First-principles data

Formula; Space group; Theory; Remark; Result
NiPt₃; R-3m, no. 166; DFT-r2SCAN; doubtful: the result may have an error that comes from the set-up or the analysis; largest normal-mode wavenumber at the simulation cell's Brillouin-zone center 206.2 1/cm
La₆CuNi₃; Amm2, no. 38; MACE-MPA-0 (machine-learned potential); -; largest normal-mode wavenumber at the simulation cell's Brillouin-zone center 112.6 1/cm
YInI₄; C2/m, no. 12; r2SCAN+rVV10; -; largest normal-mode wavenumber at the simulation cell's Brillouin-zone center 176.1 1/cm
Ra₂AsPH₂; Pm, no. 6; DFT-r2SCAN; doubtful: two programs disagree under PBEsol; largest normal-mode wavenumber at the simulation cell's Brillouin-zone center 2214 1/cm
LaAlSeS; Pm, no. 6; DFT-HSE06; -; "largest normal-mode wavenumber at the simulation cell's Brillouin-zone center 346.2 1/cm; energy relative to the composition-weighted average of LaAlSe₂ and LaAlS₂ in their Pm forms 31.51 meV atom⁻¹"
Ta₄Zr; P-1, no. 2; MACE-MPA-0 (machine-learned potential); -; largest normal-mode wavenumber at the simulation cell's Brillouin-zone center 137.8 1/cm
Hf2NbV5S12; P1; DFT-r2SCAN; -; "largest normal-mode wavenumber at the simulation cell's Brillouin-zone center 427.6 1/cm; energy relative to the composition-weighted average of HfNb₃S₆ and HfV₃S₆ in their R-3 forms 3.512 meV atom⁻¹"
BeZrIrAl; P-43m, no. 215; PET-OMat-S (machine-learned potential); -; "largest normal-mode wavenumber at the simulation cell's Brillouin-zone center 459.0 1/cm; energy difference ΔE with respect to the F-43m ordered configuration 108.6 meV atom⁻¹"